Simulation summary

At the r2SCAN+D4 level, SbO2H5Cl6 in C2/c, No. 15 shows a density of 2.53 g/cm³ and an energy relative to the most stable decomposition products of -10 meV per atom. According to r2SCAN meta-GGA, Ni5Be4B in C2/m, No. 12 has a density of 6.67 g/cm³, an energy relative to the most stable decomposition products of 36 meV per atom, an atomization energy per atom of 4.85 eV atom⁻¹ and a N(E_F) of 0.45 per eV per atom. According to r2SCAN+rVV10, Rb2Ba2Pt in R-3m, No. 166 has a density of 3.59 g/cm³, an energy relative to the most stable decomposition products of 24 meV per atom, an atomization energy per atom of 2.82 eV atom⁻¹ and a N(E_F) of 0.66 per eV per atom. According to DFT (PBE), Heusler ScCu2Ga in Fm-3m, No. 225 has a density of 6.74 g/cm³, an energy relative to the most stable decomposition products of -6 meV per atom, an atomization energy per atom of 3.83 eV atom⁻¹ and a N(E_F) of 0.36 per eV per atom. According to r2SCAN meta-GGA, Hf3Ta3Ga2B in P-62m, No. 189 (nonmagnetic calculation) has a density of 13.27 g/cm³, an atomization energy per atom of 6.57 eV atom⁻¹ and a N(E_F) of 0.251 per eV per atom. At the r2SCAN+rVV10 level, K3Cu3Sb2 in R-3m, No. 166 shows a density of 4.19 g/cm³, an energy relative to the most stable decomposition products of 84 meV per atom and an atomization energy per atom of 2.86 eV atom⁻¹. At the DFT (PBEsol) level, LiMgF3 in P21/c, No. 14 shows a density of 2.89 g/cm³. According to r2SCAN meta-GGA, SrCaOs4As4 in P4/mmm (no spin) has a density of 10.27 g/cm³, an atomization energy per atom of 5.17 eV atom⁻¹ and a N(E_F) of 0.38 per eV per atom. At the DFT (PBE) level, MgZnTe2 in I-42d shows a density of 4.48 g/cm³, an energy relative to the most stable decomposition products of 12 meV per atom and an atomization energy per atom of 2.52 eV atom⁻¹. At the r2SCAN meta-GGA level, Li5(O2)F3 in R3m, No. 160 shows a density of 2.52 g/cm³, an energy relative to the most stable decomposition products of 42 meV per atom and an atomization energy per atom of 4.08 eV atom⁻¹. At the r2SCAN meta-GGA level, BOBr in I4/m, No. 87 shows a density of 2.72 g/cm³ and an atomization energy per atom of 5.07 eV atom⁻¹. At the r2SCAN+rVV10 level, TaTe3 in P63/mcm, No. 193 shows a density of 7.84 g/cm³, an energy relative to the most stable decomposition products of 97 meV per atom, an atomization energy per atom of 4.21 eV atom⁻¹ and a N(E_F) of 0.33 per eV per atom.